hybrid DFT (HSE06) run on C8H10Cl2MnN4O2 (C2/c), (100) surface, outermost layer H, subsurface C, from the bulk band edges finished: conduction band minimum below the vacuum level = 2.57 eV
hybrid DFT (HSE06) run on Zn3Mn3O8 (C2/m), (001) surface, outermost layer Zn, subsurface O, from the bulk band edges finished: conduction band minimum below the vacuum level = 5.07 eV
hybrid DFT (HSE06) run on ZnMnS2 (P3m1), (11-20) surface, outermost layer ZnMnS2, subsurface ZnMnS2, from the bulk band edges finished: conduction band minimum below the vacuum level = 3.29 eV
r²SCAN+rVV10 run on molybdenum(IV) sulfide (P6_3/mmc), (0001) surface, outermost layer S, subsurface Mo, from the bulk band edges finished: conduction band minimum below the vacuum level = 4.40 eV [experiment: MoS2 (P63/mmc): surface electron affinity 4 eV]
DFT (r2SCAN) run on gamma-germanium(IV) nitride (Fd-3m), (111) surface, outermost layer half a layer of Ge, subsurface 4 N, from the bulk band edges finished: conduction band minimum below the vacuum level = 3.34 eV
hybrid DFT (HSE06) run on Cu2NiSiO5 (C2/m), (11-1) surface, outermost layer Cu, subsurface Cu and O, from the bulk band edges finished: conduction band minimum below the vacuum level = 3.31 eV
r²SCAN+U run on silver manganese phosphate (P-1), (011) surface, outermost layer 2 O, subsurface 2 O and Ag2MnP2, from the bulk band edges finished: conduction band minimum below the vacuum level = 3.62 eV
r²SCAN+rVV10 run on Ba2Bi2O2Se3 (C2/m), (20-1) surface, outermost layer Se, subsurface Bi, from the bulk band edges finished: conduction band minimum below the vacuum level = 3.39 eV